Computed values

Within DFT-r2SCAN, the (010) surface of Ir3 Si5 in P21/c, monoclinic (outermost layer Si, subsurface half a plane of Ir2Si2 and 2 Ir) is found to have an azimuthally averaged tensile surface stress of -1.1 N/m.
cubic AcH2(110) deposited on orthorhombic Zn2SnO4(010) [spinel (110)] was studied in r²SCAN+rVV10, where its d_min (film–substrate) equals 2.17 angstrom and its interfacial dipole equals -3.07 eV.
Ti2BC in Amm2 was studied in BLYP (remark: doubtful: it includes the strain energy of another functional's geometry), where its mixing enthalpy with respect to Cmcm TiB and Cmcm TiC equals 189.6 meV/atom.
Ru2 Zn3 in P4132, cubic was studied in DFT-r2SCAN, where its ω_p equals 2.49 eV, its r.m.s. Fermi speed equals 2.89 ×10⁵ m/s and its ρλ equals 25.1 ×10⁻¹⁶ Ω m².
ZrTiSe4 in P2/m (-3% biaxial strain in the (100) plane) was studied in PBEsol+DMFT, where its theoretical energy band gap equals 0.00 eV.
Ca5ZnPb3 in P63/mcm was studied in DFT-r2SCAN, where its CIELAB lightness L* equals 78, its colour parameter a* equals -1, its CIELAB b* equals -1 and its C* (CIELAB color) equals 1.
As1 Se3 Si1 in R-3, rhombohedral was studied in r²SCAN+rVV10 (remark: without LO-TO splitting), where its highest phonon wavenumber at q = 0 (without LO–TO splitting) equals 545 1/cm.
Within r²SCAN with HSE06 band edges, N on O's site in ZnAl10O16 in R3m (site 9b at 0.15 0.85 0.27) (remark: further charges may be stable) is found to have a PL FWHM (300 K, electron capture, initial charge 0) of 0.85 eV.
The (0001) surface of YRh3Bi2 in P6/mmm was studied in r²SCAN+rVV10, where its E_vac − E_F equals 4.12 eV.
Within r²SCAN+SOC, Ag1 Mg1 Se4 Zn2 in Ama2, orthorhombic is found to have a density of states N(E) averaged over approximately E_F ± 0.4 eV of 0.385 states/eV per atom.
Within r²SCAN+rVV10, Ga2 S2 Se1 in I41md, tetragonal (calculated at 300 K) is found to have a κ_ph of 4.3 W/m·K, a lattice thermal conductivity without isotope scattering of 4.4 W/m·K, a lattice thermal conductivity at a grain size of 100 nm of 2.1 W/m·K, a lattice thermal diffusivity α_L of 2.8 mm²/s, a ρc_v of 1.54 MJ/(m³ K) and a specific-heat-weighted anharmonic phonon linewidth in percent of frequency of 1.3.
Within r²SCAN+rVV10, KSb2Cl7 in P-1 is found to have a chlorine 3p band centre (filled states only, valence band top at zero) of -1.98 eV.
Within DFT-r2SCAN, Al1 Lu3 Ni8 in P63/mmc, hexagonal is found to have a worst-axis ρ_0λ of 24.4 ×10⁻¹⁶ Ω m².
Within DFT-HSE06, Lu15 O24 Y1 in C2, monoclinic is found to have an optical dielectric constant of 3.62, an index of refraction of 1.90, an optical birefringence of 0.001, a sub-bandgap reflectance of 0.097 and an electronic polarizability of 62.2 Å³ per formula unit.
Mn2GeO4 in Pnma was studied in r²SCAN+U, where its net magnetization equals 0.00 μ_B/atom.
Ga4 In1 Mg5 in P4/mmm, tetragonal was studied in DFT-r2SCAN, where its reflectivity at 450 nm equals 71 %, its reflectivity at 550 nm equals 70 %, its reflectivity at 633 nm equals 94 % and its reflectivity at 650 nm equals 95 %.